Computed values

DFT (r2SCAN) gives CS4Sc8Se3 in R-3m an elastic constant C11 of 183 GPa, an elastic constant C12 of 54.7 GPa, an elastic constant C13 of 63.5 GPa, an elastic constant C33 of 176 GPa, an elastic constant C44 of 77.2 GPa and an elastic constant C14 of -16.8 GPa.
DFT (r2SCAN) gives the (1 1 0) surface plane of Ba2CaWO6 (barium calcium tungsten oxide) in I4/m (terminated by half a plane of Ba, with O beneath, from the bulk band edges) a CBM depth below vacuum of 0.91 eV.
evGW0@r²SCAN predicts that GaAlN2 in R3m has a calculated min. direct gap of 4.506 eV.
PBEsol+DMFT at 600 K with a fixed double counting, paramagnetic predicts that VNiB (vanadium nickel boride) in Cmcm (double counting: fixed, bands: pbesol, kelvin: 600) has a PM-state E_gap (DMFT) of 0.0 eV, a m*/m_band (DMFT) of 1.34, a γ per formula unit (DMFT) of 6.3 mJ/(mol K²), a DMFT long-time local moment along one axis in the paramagnetic state, maximum over sites of 0.12 Bohr magnetons and a maximum instantaneous local moment along a single axis (DMFT) of 1.81 Bohr magnetons.
G0W0 with spin-orbit coupling predicts that Cl2Cs3F6Li2Sc in P-3m1 has a calculated band gap Eg of 8.74 eV.
HSE06 + SOC gives electrons in the conduction band of InGa7O12 (indium gallium oxide) in P-1 a highest power factor normalised by the relaxation time at 300 K of 2.1 ×10¹⁰ W/(m K² s), a highest power factor normalised by the relaxation time at 600 K of 5.9 ×10¹⁰ W/(m K² s) and a highest power factor normalised by the relaxation time at 900 K of 11 ×10¹⁰ W/(m K² s).
DFT (r2SCAN) gives Ta2CrPt9 intermetallic in P4/mmm (remark: metallic, and in good metals electrons carry most of the heat) a B/G of 2.33, a longitudinal acoustic velocity of 4.54 km s⁻¹, a transverse speed of sound of 2.37 km s⁻¹, a Debye velocity of 2.65 km s⁻¹, a Debye temperature (ΘD) of 317 K and a theoretical minimum κL of 0.83 W/m-K.
r²SCAN+rVV10 gives cubic Mo3Si (111) grown on rhombohedral Bi2Se3 (0001) a minimum atom–atom distance between film and substrate of 2.54 angstrom and an interface dipole Δ of -0.960 eV.
DFT (r2SCAN) predicts that CaPdZn2Ge (calcium palladium zinc germanide) in Imm2 has an electric field gradient Vzz at Ca of -0.24 ×10²¹ V/m², an asymmetry parameter of the electric field gradient at Ca of 0.61, a Ca NQCC (absolute value) of 0.237 MHz, a Ca NQR frequency ν_NQR (highest line) of 0.049 MHz, an electric field gradient Vzz at Pd of -1.94 ×10²¹ V/m² and an asymmetry parameter of the electric field gradient at Pd of 0.42.
DFT (r2SCAN) gives Li4Au2InAl intermetallic in P-4m2 an electric field gradient Vzz at In of -1.95 ×10²¹ V/m², an asymmetry parameter of the electric field gradient at In of 0.00, an In NQCC (absolute value) of 36.4 MHz, an In NQR frequency ν_NQR (highest line) of 6.07 MHz, an electric field gradient Vzz at Al of 0.34 ×10²¹ V/m² and an asymmetry parameter of the electric field gradient at Al of 0.00.
hybrid DFT (HSE06) gives the (100) surface of PbZrO3 in Amm2 (ending in PbO over ZrO2, from the bulk band edges) a CBM depth below vacuum of 2.28 eV.
r²SCAN with HSE06 band edges predicts that Se_Ge in diamond-cubic Ge (remark: further charges may be stable) has a (+1/+2) charge transition level above the VBM of 0.12 eV, a (+1/+2) charge transition level below the CBM of 0.64 eV, a (0/+1) charge transition level above the VBM of 0.50 eV and a (0/+1) charge transition level below the CBM of 0.27 eV. In experiments on Ge (Fd-3m), the defect level above the valence band is 0.22 eV (single crystal, for Se, double donor, singly ionised Se+ level, Fermi level spectroscopy), the defect level below the conduction band is 512 meV, or 0.512 eV (for Se, substitutional double donor, singly ionised state D+ (+/++)) and the defect level below the conduction band is 0.28 eV (for Se, 300 K, donor).